DFT results

| Crystal | Space group | System | Theory | Result |
|---|---|---|---|---|
| Fe2Co3PtNi2 | Pmm2 | - | DFT (PBEsol) | softest optical mode frequency at q = 0 (negative if unstable) 127.6 cm-1 |
| GeSi$_{5}$C$_{2}$ | Pmm2 | uniaxial strain ε = +2.4% along [100] | HISS | softest optical mode frequency at q = 0 (negative if unstable) 117.3 cm-1 |
| KRbLaYTe$_{4}$ | P2/m | - | hybrid DFT (HSE06) | softest optical mode frequency at q = 0 (negative if unstable) 47.19 cm-1 |
| BaAgIn$_{2}$ | R3m | - | DFT (PBEsol) | softest optical mode frequency at q = 0 (negative if unstable) 57.63 cm-1; phonon resistivity ρ$_{ph}$ perpendicular to c at T = 300 K 24.70 μΩ-cm; c-axis resistivity due to electron-phonon scattering at 300 K 70.58 μΩ-cm; EPC constant λ 0.507; electron MFP at 300 K 7.404 nm |
| CdAlGaSe3Te | P1 | - | DFT (r2SCAN) | softest optical mode frequency at q = 0 (negative if unstable) 58.51 cm-1; mean high-frequency relative permittivity 6.420; polarization-averaged long-wavelength refractive index 2.534 |
| Sr2ZnSe2F2 | P-4m2 | on the lattice of Sr2ZnTe2F2 | DFT (r2SCAN) | softest optical mode frequency at q = 0 (negative if unstable) 45.63 cm-1 |
| TaMoAu$_{2}$ | Cmmm | - | DFT (PBEsol) | softest optical mode frequency at q = 0 (negative if unstable) 61.19 cm-1 |
| Pb$_{5}$SnS$_{5}$Te | P3m1 | - | optB88-vdW | softest optical mode frequency at q = 0 (negative if unstable) 16.98 cm-1 |